Task: estimate the DFT (r2SCAN) result for LiVSe2 (space group P-3m1).
Answer: mass per unit volume 4.82 g/cm³, energy relative to competing phases 0 meV atom⁻¹, cohesive energy 3.99 eV atom⁻¹ and DOS at EF 0.14 per eV per atom

Task: estimate the DFT (r2SCAN) result for Cr2V3Se6 (space group P312).
Answer: mass per unit volume 5.78 g/cm³ and cohesive energy 4.24 eV atom⁻¹

Q: What does r2SCAN+rVV10 give for Cs2CuGaCl6 (space group R3m)?
A: The mass per unit volume is 3.78 g/cm³ and the cohesive energy is 3.32 eV atom⁻¹.

Q: What does DFT-PBE give for Cs2CdCrCl6 (space group P4_2/mnm)?
A: The mass per unit volume is 3.65 g/cm³, the energy relative to competing phases is 51 meV atom⁻¹ and the cohesive energy is 2.96 eV atom⁻¹.